Q: What does HSE give for LaZr2NbO8 (I-4)?
A: The computed minimum direct band gap is 5.299 eV.

Task: estimate the PET-OMAD-S (machine-learned potential) result for NaCu₃SSe (P3m1) (remark: without LO-TO splitting).
Answer: highest Γ-point phonon frequency 414 cm^-1

Task: estimate the r²SCAN+rVV10 result for Tl₃Bi₂CrSe₆ (C2/m).
Answer: magnitude of the Cr spin magnetic moment with spin-orbit coupling 2.95 μ_B and net μ_spin (SOC) 2.98 μB per formula unit

Q: What does HSE06+SOC give for mobile holes (h⁺) in MgHgSi₂As₄ (I-4)?
A: The maximum S²σ/τ at 300 K for abs(S) ≥ 100 μV/K is 16 ×10¹⁰ W/(m K² s).

Task: estimate the r²SCAN+rVV10 result for Ba₆Pt₂NBr₃ (C2/m).
Answer: spectral extent of optical hyperbolicity 0.00 eV and interband ε_2 averaged over 800–2500 nm 5.1

Task: estimate the r²SCAN result for Y3Pd2Al7 (R-3m).
Answer: ε″ (interband, 3 eV) 17 and ε″ (interband, 5 eV) 7.1

Task: estimate the r²SCAN shifted to the HSE06 gap result for NaNb₁₃O₃₃ (C2/m).
Answer: E_onset (direct absorption, α = 1/μm) 4.25 eV, computed absorption onset relative to the band gap 1.06 eV, E_onset (direct absorption, α = 10/μm) 4.47 eV, direct optical absorption coefficient α at λ = 589 nm 0.00 per μm and theoretical maximum power conversion efficiency of a 0.5 μm thick solar cell from direct absorption 0.0 %

Task: estimate the r²SCAN+D3(BJ) result for C₇H₇BrN₂O (P-1).
Answer: cell length a 7.162 Å, b lattice parameter 7.686 Å, lattice parameter c 8.241 Å, density 1.906 g/cm³ and mean nearest-neighbour (NN) spacing 1.184 Å

Task: estimate the r²SCAN result for Y₄AuTeS₂ (P2/m).
Answer: ε″ (interband, 0.5 eV) 36, ε″ (interband, 0.75 eV) 30, ε″ (interband, 1 eV) 29, ε″ (interband, 1.25 eV) 20, ε″ (interband, 1.5 eV) 15 and ε″ (interband, 2 eV) 7.7

Task: estimate the r²SCAN result for Ca3Si2O7 (Ima2).
Answer: d_NN(Si–O) 1.59 Å and d_NN(Ca–O) 2.22 Å

Q: What does r²SCAN give for an isolated Ni impurity in Sr₂Cr₃As₂O₂ (I4/mmm) (remark: it replaces Cr; with a chemical potential of -0.24 eV for the replaced atom)?
A: The solution energy relative to the elemental solute is -0.13 eV.

Q: What does r²SCAN+rVV10 give for Y₄MgTe₅ (I4/m)?
A: The absorption cross section per unit volume of a small sphere in water from 400 to 700 nm is 20 μm²/μm³ and the absorption cross section per unit volume of a small sphere in water from 700 to 1350 nm is 18 μm²/μm³.

Q: What does r²SCAN give for Li₅Ce₅Si₄N₁₂ (P-4b2)?
A: The d_NN(Si–N) is 1.72 Å, the d_NN(Li–N) is 2.03 Å and the d_NN(Ce–N) is 2.47 Å.

Task: estimate the r²SCAN result for VNiSb (P4/nmm).
Answer: d_NN(Ni–Sb) 2.60 Å and d_NN(V–Ni) 2.65 Å

Q: What does r²SCAN+rVV10 give for C11H9N5OS (P-1)?
A: The E_hull is 286 meV per atom, the cohesive energy E_c is 5.01 eV atom⁻¹ and the density is 1.56 g/cm³.

Q: What does r²SCAN give for Cr₄Mn (C2/m)?
A: The Drude plasma energy ħΩ_p is 2.84 eV, the Fermi velocity v_F (rms) is 2.33 ×10⁵ m/s, the product of resistivity and mean free path is 15.8 ×10⁻¹⁶ Ω m², the lowest free-carrier plasma energy is 2.37 eV, the maximum Drude plasma frequency is 3.40 eV and the resistivity × MFP along the best axis is 13.4 ×10⁻¹⁶ Ω m².